Computed values

TlCu3Sc2S5 in Cmcm by DFT (r2SCAN) -> D_calc 5.28 g/cm3, decomposition energy ΔE_d (compound minus competing phases) -21 meV/atom, cohesive energy 4.53 eV/atom
orthorhombic Y3WB7 in Cmcm, no. 63, n-type conduction by HSE06 + spin-orbit coupling -> S at carrier concentration 1e+18 cm⁻³ and T = 300 K -28 uV/K, S at carrier concentration 1e+19 cm⁻³ and T = 300 K -29 uV/K, S at carrier concentration 1e+20 cm⁻³ and T = 300 K -35 uV/K, S at carrier concentration 1e+21 cm⁻³ and T = 300 K -28 uV/K
monoclinic MoPd6Pt2 in C2/m, no. 12 by DFT (r2SCAN) -> absorptive part of the interband relative permittivity at 3 eV 15, absorptive part of the interband relative permittivity at 5 eV 5.1
half-Heusler HfRhBi by DFT (r2SCAN) -> average on-site force constant of Hf 164 N/m, average on-site force constant of Rh 175 N/m, average on-site force constant of Bi 180 N/m
triclinic C14H23NO2 in P-1, no. 2 by r2SCAN+rVV10 -> 2p-projected electron count per N site in the occupied bands 4.0, occupied N 2p band centre relative to the VBM -6.72 eV
rhombohedral ordered Hg0.5Cd0.5Te in R3m, no. 160 by DFT (r2SCAN) -> e-ph coupling parameter for 0.1 doped holes per atom using the r²SCAN functional 0.24, r2SCAN logarithmically averaged phonon energy ħω_log at a doping of 0.1 holes per atom 5.1 meV, superconducting critical temperature T_c at a hole doping of 0.1 per atom (anisotropic theory, r2SCAN) 0.0 K, superconducting T_c at 0.1 holes/atom (r2SCAN) 0.0 K
HfNb2MoO6 in R3 by DFT (r2SCAN) -> volume per atom 11.9 Å³ per atom
orthorhombic CuInS2 in Pna21, no. 33, (100) slab, CuInS-terminated, with S beneath by DFT (r2SCAN) -> surface energy γ 0.52 J/m2
monoclinic BaCuBS3 in C2/m, no. 12 by DFT (r2SCAN) -> principal component of the electric field gradient at the barium site 4.20 ×10²¹ V/m², (V_xx − V_yy)/V_zz at the Ba site 0.60, magnitude of C_Q(Ba) 24.0 MHz, highest zero-field quadrupole resonance frequency of the Ba nuclei 12.7 MHz, principal component of the electric field gradient at the copper site -10.0 ×10²¹ V/m², (V_xx − V_yy)/V_zz at the Cu site 0.28
I4/mcm Nb5Si3(100) on P213 RuGe(100) by r2SCAN+rVV10 -> d_min (film–substrate) 2.38 Å, dipole-induced potential shift at the interface -0.848 eV
LiMnSc4S8 in Cm by r2SCAN shifted to the HSE06 gap -> calculated absorption onset relative to the band gap 0.26 eV, E_onset (direct absorption, α = 10/μm) 1.34 eV, linear absorption coefficient (direct transitions, 589 nm) 7.4 per μm, maximum theoretical PV efficiency for a 0.5-micrometer-thick absorber (direct absorption only) 23.5 %
chalcopyrite AgInSe2 in I-42d, no. 122 by HSE06 + spin-orbit coupling -> intrinsic σ/τ along the a axis at 600 K 0.00049 ×10¹⁸ per Ω m s, intrinsic σ/τ along the a axis at 900 K 0.018 ×10¹⁸ per Ω m s, c-axis electrical conductivity per relaxation time σ/τ of the undoped material at 600 K 0.00053 ×10¹⁸ per Ω m s, c-axis electrical conductivity per relaxation time σ/τ of the undoped material at 900 K 0.019 ×10¹⁸ per Ω m s
In2B5P3As4 in R3m, at 3 GPa by DFT (r2SCAN) -> D_calc 5.151 g/cm3, nearest-neighbor distance averaged over all atoms 2.149 Å, average nearest-neighbor distance at the 4-coordinate B site 2.015 Å
orthorhombic MgPt2Al2 in Pmmn, no. 59 by DFT (r2SCAN) -> rigidity modulus 35.9 GPa, Young's modulus E 98.8 GPa, Poisson's ratio σ 0.37, D_calc 9.39 g/cm3, bulk modulus 131 GPa, A^U 2.1
monoclinic Pd8Al2Se in C2/m, no. 12 by DFT (r2SCAN) -> E_f -0.53 eV/atom
tetragonal SrIrN in P42/mmc, no. 131 by hybrid DFT (HSE06) -> calculated E_gap with SO coupling 0.00 eV
Fe5Si in C2/m by r2SCAN + spin-orbit coupling -> magnetic anisotropy constant K 0.92 MJ/m³, MAE 0.080 meV per magnetic atom, μ₀H_K 1.1 T, magnetic hardness parameter κ 0.51, upper bound on (BH)_max 877 kJ/m³, spin magnetization μ₀M 2.10 T
monoclinic BaSn3S4 in Pm, no. 6 by r2SCAN+rVV10 -> elastic constant C11 49.0 GPa, elastic constant C12 36.6 GPa, elastic constant C13 21.2 GPa, elastic constant C22 75.2 GPa, elastic constant C23 23.4 GPa, elastic constant C33 77.8 GPa
trigonal Ca2NiC2 in P-3m1, no. 164, (010) slab, 8.9 Å thin film by hybrid DFT (HSE06) -> calculated band-gap energy 0.00 eV
cubic Dy4NiZn in F-43m, no. 216 by DFT (r2SCAN) -> incompressibility 60 GPa
tetragonal MgRh2CuB in P4/mmm, no. 123 by DFT (r2SCAN) -> worst-axis ρ_0λ 55.2 ×10⁻¹⁶ Ω m²
cubic Mn2CoAl in F-43m, no. 216 by r2SCAN+DMFT at 600 K with a fixed double counting, paramagnetic, with an assumed rate for phonons (remark: sensitive to the assumed scattering) -> paramagnetic DMFT Seebeck coefficient at 600 K 20 uV/K
trigonal Al3BP3Sb in P3m1, no. 156, P = 4 GPa by hybrid DFT (HSE06) (remark: without LO-TO splitting) -> highest optical phonon frequency at Γ 609 cm^-1
orthorhombic TiSe5 in Cmcm, no. 63, temperature: 300 K by r2SCAN+rVV10 (remark: metallic, and in good metals electrons carry most of the heat; the lattice part leaves out scattering by electrons, so may be too high) -> lattice component of thermal conductivity (κ_l) 3.8 W/m-K, lattice contribution to thermal conductivity in the isotopically pure limit 3.8 W/m-K, phonon thermal conductivity for a grain size of 100 nm 2.9 W/m-K, phononic thermal diffusivity 2.4 mm²/s, ρc_v 1.60 MJ/(m³ K), heat-capacity-weighted relative anharmonic linewidth (% of phonon frequency) 2.1